Calculated properties

According to revPBE, Na6SbBi [P-6m2] has a cell volume (8 atoms) of 255.9 Å³ and a volume per atom of 31.99 Å³.

At the CAM-B3LYP level, Ag3Al2GaS6 [P31m] shows a cell volume (Z = 1) of 226.4 Å³ and a volume per atom of 18.86 Å³.

According to PET-OMat-S (machine-learned potential), CoMgAs [Pnma] has a unit cell volume (12 atoms) of 178.1 Å³ and a volume per atom of 14.84 Å³.

According to DFT (LDA), rock salt lead monosulfide has a volume of the conventional unit cell of 198.6 Å³ and a number of formula units Z of 4.

At the DFT-PBEsol level, PtPdLa2Si2 [Pc] shows a volume of the conventional unit cell (Z = 2) of 259.6 Å³.

At the DFT (r2SCAN) level, GaZnAgSe3 [Cm] shows a conventional cell volume of 290.0 Å³ and a number of atoms in the cell of 12.

At the hybrid DFT (HSE06) level, Sn2TiGa3N2 [P3m1] shows a volume of the conventional unit cell of 166.6 Å³, a number of atoms in the cell of 8 and a volume per atom of 20.82 Å³.

According to DFT-PBE, PtPdNi4 [R-3m] has a cell volume (hexagonal axes, 18 atoms) of 242.3 Å³ and a volume per atom of 13.46 Å³.

According to DFT-PBE, perovskite lutetium chromite has a unit cell volume (Z = 4) of 216.4 Å³.

According to DFT-PBEsol, Ga2PSb [P-4m2] has a cell volume (4 atoms) of 96.21 Å³ and a volume per atom of 24.05 Å³.

At the DFT (r2SCAN) level, Al2GeTe [I-42d] shows a unit cell volume (16 atoms) of 427.8 Å³.

According to DFT-PBEsol, GeSi3 [Cc] has a unit cell volume of 297.4 Å³ and a number of formula units Z of 4.

At the DFT (r2SCAN) level, Hg4Zn2SeTe5 [Cm] shows a volume of the unit cell of 768.1 Å³, a number of formula units Z of 2 and a volume per atom of 32.00 Å³.

According to DFT-PBEsol, Cu3TlS2 [P-3m1] has a volume of the conventional unit cell (6 atoms) of 131.5 Å³ and a volume per atom of 21.92 Å³.

At the DFT (r2SCAN) level, ZrAl2O5 [Cmcm] shows a unit-cell volume of 356.2 Å³ and a number of formula units Z of 4.

At the DFT (r2SCAN) level, Mo2Li3N4 [R-3m] shows a volume of the conventional unit cell (hexagonal axes, 27 atoms) of 245.4 Å³.

At the DFT-PBE level, NiAs2O6 [P-31m] shows a cell volume V of 91.35 Å³, a number of formula units Z of 1 and a volume per atom of 10.15 Å³.

According to r²SCAN+D3(BJ), InGa3Se4 [Cm] has a cell volume (16 atoms) of 412.0 Å³.

At the hybrid DFT (HSE06) level, SnNiPd [P-62m] shows a unit cell volume of 139.6 Å³, a number of atoms in the cell of 9 and a volume per atom of 15.51 Å³.

At the OFR2 level, MgIr2Sn2 [P-3m1] shows a volume of the unit cell (5 atoms) of 92.99 Å³.

According to DFT (r2SCAN), IrNi2InB [P4/mmm] has a unit cell volume of 63.10 Å³ and a number of atoms in the cell of 5.

At the DFT (r2SCAN) level, MnCoO3 [Im-3] shows a unit-cell volume (Z = 8) of 365.2 Å³.

According to DFT (r2SCAN), Pb3CdSTe3 [R3m] has a volume of the conventional unit cell (hexagonal axes) of 741.6 Å³ and a number of atoms in the cell of 24.

At the DFT (r2SCAN) level, Zr6O2N [Pnnm] shows a unit cell volume of 288.2 Å³ and a number of formula units Z of 2.